First-principles data

1. monoclinic LaAl3O6 (C2/c): HSE06 theoretical band gap 5.72 eV